First-principles data

compound & space group & case & method & remark & result \\
\hline
rhombohedral Zn$_2$Ba$_2$FrF$_9$ & R3m & - & r²SCAN & - & mean electron mass 0.47 electron masses \\
monoclinic PdCoB$_2$ & P2$_1$/c & +1% strain applied along the [010] axis & PBEsol & - & lattice constant a 6.168 Å; lattice constant b 4.086 Å; lattice constant c 5.654 Å; density 8.716 g/cm³; mean distance to the nearest neighbour 1.969 Å; shortest distance from B to its first shell of neighbours 1.725 Å \\
BaAc2BeS5 & I4/mcm & - & r²SCAN & - & theoretical least direct gap 2.72 eV; theoretical band gap with spin-orbit coupling 2.58 eV \\
PdCuO2 & R-3m & - & PBEsol & - & elastic constant C13 149.6 GPa; elastic constant C33 515.0 GPa; elastic constant C44 36.27 GPa; Poisson's ratio (Hill average) 0.379; longitudinal speed of sound in a polycrystal 5.629 km/s; transverse speed of sound in a polycrystal 2.483 km/s \\
YRhGe & Cmcm & - & r²SCAN & - & unscreened plasma energy of free electrons 3.49 eV; least unscreened plasma energy over polarisations 2.52 eV; lowest plasmon 16.63 eV; sunlight absorbed by an opaque piece 46 %; daylight through a 10 nm film 20 %; width of hyperbolic range 0.00 eV \\
orthorhombic Nb$_2$AlC$_2$ & Immm & - & r²SCAN & - & lowest optical phonon at the zone centre (negative if imaginary) 177.2 cm⁻¹ \\
L12 Ni3Co & Pm-3m & +0.8% biaxial strain in the (001) plane & HSE06 & doubtful: the cells may be in different spin or electronic states, so their differences needn't come from the stated change & lowest optical phonon at the zone centre (negative if imaginary) 195.9 cm⁻¹ \\
orthorhombic Ru$_2$Ir & Immm & - & r²SCAN+SOC & - & density of states within about 0.2 eV of the Fermi level 0.913 states/eV per atom; mean Fermi velocity 5.665 10⁵ m/s \\